First-principles data

ZnAuGaS3 (No. 8), (010)-oriented surface by r²SCAN+rVV10 -> surface ionization potential 5.87 eV